compound; space group; theory; result
Ca3 P1 Sb1; Pnma, orthorhombic; r2SCAN+rVV10; "44 component of the elastic stiffness tensor in Voigt notation 20.1 GPa; 55 component of the elastic stiffness tensor in Voigt notation 26.7 GPa; 66 component of the elastic stiffness tensor in Voigt notation 26.6 GPa"
B4 Gd1 Re1; Pbam, orthorhombic; r²SCAN; "44 component of the elastic stiffness tensor in Voigt notation 200 GPa; 55 component of the elastic stiffness tensor in Voigt notation 204 GPa; 66 component of the elastic stiffness tensor in Voigt notation 218 GPa"
K2H2P2O6·2H2O; P21/c; r²SCAN; "44 component of the elastic stiffness tensor in Voigt notation 20.2 GPa; 55 component of the elastic stiffness tensor in Voigt notation 14.5 GPa; 66 component of the elastic stiffness tensor in Voigt notation 12.6 GPa; 15 component of the elastic stiffness tensor in Voigt notation 4.1 GPa; 25 component of the elastic stiffness tensor in Voigt notation 2.6 GPa; 35 component of the elastic stiffness tensor in Voigt notation 4.7 GPa"
Sc2 Zr1; C2/m, monoclinic; r²SCAN; "11 component of the elastic stiffness tensor in Voigt notation 118 GPa; 12 component of the elastic stiffness tensor in Voigt notation 38.8 GPa; 13 component of the elastic stiffness tensor in Voigt notation 38.8 GPa; 22 component of the elastic stiffness tensor in Voigt notation 126 GPa; 23 component of the elastic stiffness tensor in Voigt notation 44.5 GPa; 33 component of the elastic stiffness tensor in Voigt notation 117 GPa"
Ca3Ag2Au4; C2/m; r²SCAN; "44 component of the elastic stiffness tensor in Voigt notation 13.9 GPa; 55 component of the elastic stiffness tensor in Voigt notation 24.9 GPa; 66 component of the elastic stiffness tensor in Voigt notation 20.2 GPa; 15 component of the elastic stiffness tensor in Voigt notation -11.1 GPa; 25 component of the elastic stiffness tensor in Voigt notation -25.8 GPa; 35 component of the elastic stiffness tensor in Voigt notation -12.4 GPa"
Al1 S6 Sc1 Y2; R3, rhombohedral; r²SCAN; "11 component of the elastic stiffness tensor in Voigt notation 132 GPa; 12 component of the elastic stiffness tensor in Voigt notation 73.5 GPa; 13 component of the elastic stiffness tensor in Voigt notation 52.2 GPa; 33 component of the elastic stiffness tensor in Voigt notation 101 GPa; 44 component of the elastic stiffness tensor in Voigt notation 35.0 GPa; 14 component of the elastic stiffness tensor in Voigt notation -0.4 GPa"
O4 V1 W1; Pna21, orthorhombic; r2SCAN+U; "44 component of the elastic stiffness tensor in Voigt notation 143 GPa; 55 component of the elastic stiffness tensor in Voigt notation 200 GPa; 66 component of the elastic stiffness tensor in Voigt notation 95.3 GPa"
C14H13N3OS; P-1; r2SCAN+rVV10; "24 component of the elastic stiffness tensor in Voigt notation 1.1 GPa; 25 component of the elastic stiffness tensor in Voigt notation -3.4 GPa; 26 component of the elastic stiffness tensor in Voigt notation -4.6 GPa; 34 component of the elastic stiffness tensor in Voigt notation 3.5 GPa; 35 component of the elastic stiffness tensor in Voigt notation 1.4 GPa; 36 component of the elastic stiffness tensor in Voigt notation -0.4 GPa"
Li6Nb2O7; P-1; r²SCAN; "24 component of the elastic stiffness tensor in Voigt notation -18.4 GPa; 25 component of the elastic stiffness tensor in Voigt notation -11.0 GPa; 26 component of the elastic stiffness tensor in Voigt notation -7.1 GPa; 34 component of the elastic stiffness tensor in Voigt notation 5.2 GPa; 35 component of the elastic stiffness tensor in Voigt notation -7.1 GPa; 36 component of the elastic stiffness tensor in Voigt notation -12.6 GPa"
Ca1 Fe1 La1 Mn1 O6; Pc, monoclinic; r2SCAN+U; "44 component of the elastic stiffness tensor in Voigt notation 104 GPa; 55 component of the elastic stiffness tensor in Voigt notation 102 GPa; 66 component of the elastic stiffness tensor in Voigt notation 90.0 GPa; 15 component of the elastic stiffness tensor in Voigt notation -3.6 GPa; 25 component of the elastic stiffness tensor in Voigt notation -0.6 GPa; 35 component of the elastic stiffness tensor in Voigt notation 2.5 GPa"
Ba2 Ge2 Mn1 O7; P-421m, tetragonal; r2SCAN+U; "11 component of the elastic stiffness tensor in Voigt notation 121 GPa; 12 component of the elastic stiffness tensor in Voigt notation 66.5 GPa; 13 component of the elastic stiffness tensor in Voigt notation 54.4 GPa; 33 component of the elastic stiffness tensor in Voigt notation 114 GPa; 44 component of the elastic stiffness tensor in Voigt notation 31.3 GPa; 66 component of the elastic stiffness tensor in Voigt notation 35.9 GPa"
Cu1 Fe1 Sc1 Zr1; F-43m, cubic; r²SCAN; "11 component of the elastic stiffness tensor in Voigt notation 157 GPa; 12 component of the elastic stiffness tensor in Voigt notation 74.2 GPa; 44 component of the elastic stiffness tensor in Voigt notation 45.1 GPa"
Al1 B4 W1; Immm, orthorhombic; r²SCAN; "11 component of the elastic stiffness tensor in Voigt notation 621 GPa; 12 component of the elastic stiffness tensor in Voigt notation 150 GPa; 13 component of the elastic stiffness tensor in Voigt notation 108 GPa; 22 component of the elastic stiffness tensor in Voigt notation 600 GPa; 23 component of the elastic stiffness tensor in Voigt notation 137 GPa; 33 component of the elastic stiffness tensor in Voigt notation 426 GPa"
Ca8CuIn2; C2/m; r²SCAN; "44 component of the elastic stiffness tensor in Voigt notation 22.6 GPa; 55 component of the elastic stiffness tensor in Voigt notation 10.9 GPa; 66 component of the elastic stiffness tensor in Voigt notation 21.0 GPa; 15 component of the elastic stiffness tensor in Voigt notation -3.1 GPa; 25 component of the elastic stiffness tensor in Voigt notation 1.9 GPa; 35 component of the elastic stiffness tensor in Voigt notation -2.1 GPa"
C12H10CoN6O6; P21/c; r2SCAN+rVV10; "11 component of the elastic stiffness tensor in Voigt notation 29.9 GPa; 12 component of the elastic stiffness tensor in Voigt notation 3.9 GPa; 13 component of the elastic stiffness tensor in Voigt notation 36.9 GPa; 22 component of the elastic stiffness tensor in Voigt notation 16.0 GPa; 23 component of the elastic stiffness tensor in Voigt notation 13.8 GPa; 33 component of the elastic stiffness tensor in Voigt notation 115 GPa"
copper germanium selenide (Cu2GeSe3); Cc, monoclinic; r²SCAN; 46 component of the elastic stiffness tensor in Voigt notation -9.5 GPa
C10H12Cl2N2Si; C2/c, monoclinic; r2SCAN+rVV10; "44 component of the elastic stiffness tensor in Voigt notation 5.3 GPa; 55 component of the elastic stiffness tensor in Voigt notation 6.2 GPa; 66 component of the elastic stiffness tensor in Voigt notation 0.6 GPa; 15 component of the elastic stiffness tensor in Voigt notation -6.2 GPa; 25 component of the elastic stiffness tensor in Voigt notation -3.4 GPa; 35 component of the elastic stiffness tensor in Voigt notation -0.9 GPa"
Co1 Cu1 Sb2; P-3m1, trigonal; r²SCAN; "11 component of the elastic stiffness tensor in Voigt notation 162 GPa; 12 component of the elastic stiffness tensor in Voigt notation 79.2 GPa; 13 component of the elastic stiffness tensor in Voigt notation 73.9 GPa; 33 component of the elastic stiffness tensor in Voigt notation 170 GPa; 44 component of the elastic stiffness tensor in Voigt notation 47.0 GPa; 14 component of the elastic stiffness tensor in Voigt notation 7.9 GPa"
Co1 Ga4 Rh2 Y1; R-3m, rhombohedral; r²SCAN; "11 component of the elastic stiffness tensor in Voigt notation 237 GPa; 12 component of the elastic stiffness tensor in Voigt notation 108 GPa; 13 component of the elastic stiffness tensor in Voigt notation 74.8 GPa; 33 component of the elastic stiffness tensor in Voigt notation 152 GPa; 44 component of the elastic stiffness tensor in Voigt notation 62.4 GPa; 14 component of the elastic stiffness tensor in Voigt notation -33.1 GPa"
La3 Sc1 Se4; Cmmm, orthorhombic; r2SCAN+rVV10; "11 component of the elastic stiffness tensor in Voigt notation 122 GPa; 12 component of the elastic stiffness tensor in Voigt notation 23.7 GPa; 13 component of the elastic stiffness tensor in Voigt notation 89.3 GPa; 22 component of the elastic stiffness tensor in Voigt notation 190 GPa; 23 component of the elastic stiffness tensor in Voigt notation 20.3 GPa; 33 component of the elastic stiffness tensor in Voigt notation 121 GPa"
Mg1 Ni1 O7 P2; C2, monoclinic; r2SCAN+U; 46 component of the elastic stiffness tensor in Voigt notation 1.7 GPa
Co2 N1 Nb4; Fd-3m, cubic; r²SCAN; "11 component of the elastic stiffness tensor in Voigt notation 365 GPa; 12 component of the elastic stiffness tensor in Voigt notation 164 GPa; 44 component of the elastic stiffness tensor in Voigt notation 105 GPa"
Bi1 O6 Sb1 V1; C2/c, monoclinic; r2SCAN+U; "11 component of the elastic stiffness tensor in Voigt notation 277 GPa; 12 component of the elastic stiffness tensor in Voigt notation 142 GPa; 13 component of the elastic stiffness tensor in Voigt notation 101 GPa; 22 component of the elastic stiffness tensor in Voigt notation 263 GPa; 23 component of the elastic stiffness tensor in Voigt notation 94.6 GPa; 33 component of the elastic stiffness tensor in Voigt notation 170 GPa"
sodium hexafluoroaluminate (Na3AlF6); P21/c, monoclinic; r²SCAN; "44 component of the elastic stiffness tensor in Voigt notation 34.2 GPa; 55 component of the elastic stiffness tensor in Voigt notation 27.5 GPa; 66 component of the elastic stiffness tensor in Voigt notation 35.2 GPa; 15 component of the elastic stiffness tensor in Voigt notation -1.7 GPa; 25 component of the elastic stiffness tensor in Voigt notation -6.7 GPa; 35 component of the elastic stiffness tensor in Voigt notation 11.4 GPa"
La3BO3N2; Pnma; r²SCAN; "44 component of the elastic stiffness tensor in Voigt notation 53.6 GPa; 55 component of the elastic stiffness tensor in Voigt notation 75.4 GPa; 66 component of the elastic stiffness tensor in Voigt notation 44.2 GPa"
Nb1 S6 Ti3; R-3, rhombohedral; r²SCAN; "11 component of the elastic stiffness tensor in Voigt notation 159 GPa; 12 component of the elastic stiffness tensor in Voigt notation 39.3 GPa; 13 component of the elastic stiffness tensor in Voigt notation 58.1 GPa; 33 component of the elastic stiffness tensor in Voigt notation 101 GPa; 44 component of the elastic stiffness tensor in Voigt notation 70.0 GPa; 14 component of the elastic stiffness tensor in Voigt notation -0.6 GPa"
Cu1 F1 O3 Ta1; P-1, triclinic; r²SCAN; "24 component of the elastic stiffness tensor in Voigt notation 17.4 GPa; 25 component of the elastic stiffness tensor in Voigt notation -1.8 GPa; 26 component of the elastic stiffness tensor in Voigt notation -61.1 GPa; 34 component of the elastic stiffness tensor in Voigt notation 44.2 GPa; 35 component of the elastic stiffness tensor in Voigt notation 31.5 GPa; 36 component of the elastic stiffness tensor in Voigt notation -24.3 GPa"
Mg(HSeO3)2·4H2O; C2/c, monoclinic; r2SCAN+rVV10; "11 component of the elastic stiffness tensor in Voigt notation 49.9 GPa; 12 component of the elastic stiffness tensor in Voigt notation 20.3 GPa; 13 component of the elastic stiffness tensor in Voigt notation 31.7 GPa; 22 component of the elastic stiffness tensor in Voigt notation 39.4 GPa; 23 component of the elastic stiffness tensor in Voigt notation 20.2 GPa; 33 component of the elastic stiffness tensor in Voigt notation 82.3 GPa"
La5As4S; I4/mmm; r2SCAN+rVV10; "11 component of the elastic stiffness tensor in Voigt notation 131 GPa; 12 component of the elastic stiffness tensor in Voigt notation 67.3 GPa; 13 component of the elastic stiffness tensor in Voigt notation 25.1 GPa; 33 component of the elastic stiffness tensor in Voigt notation 175 GPa; 44 component of the elastic stiffness tensor in Voigt notation 31.2 GPa; 66 component of the elastic stiffness tensor in Voigt notation 75.2 GPa"
ammonium hexachloropalladate ((NH4)2PdCl6); P21/c, monoclinic; r2SCAN+rVV10; 46 component of the elastic stiffness tensor in Voigt notation -0.1 GPa
Hg2 Sr3; P4/mbm, tetragonal; r²SCAN; "11 component of the elastic stiffness tensor in Voigt notation 33.0 GPa; 12 component of the elastic stiffness tensor in Voigt notation 20.2 GPa; 13 component of the elastic stiffness tensor in Voigt notation 23.2 GPa; 33 component of the elastic stiffness tensor in Voigt notation 30.4 GPa; 44 component of the elastic stiffness tensor in Voigt notation 13.2 GPa; 66 component of the elastic stiffness tensor in Voigt notation 8.1 GPa"
Ca2 Mg17; R-3m, rhombohedral; r²SCAN; "11 component of the elastic stiffness tensor in Voigt notation 69.4 GPa; 12 component of the elastic stiffness tensor in Voigt notation 19.4 GPa; 13 component of the elastic stiffness tensor in Voigt notation 16.3 GPa; 33 component of the elastic stiffness tensor in Voigt notation 74.9 GPa; 44 component of the elastic stiffness tensor in Voigt notation 21.9 GPa; 14 component of the elastic stiffness tensor in Voigt notation -0.9 GPa"